Simulation summary

Task: estimate the DFT-PBE result for cubic MnF$_2$ [Pa$\bar{3}$, No. 205].
Answer: unit-cell volume 147.7 Å³, number of atoms in the cell 12 and volume per atom 12.31 Å³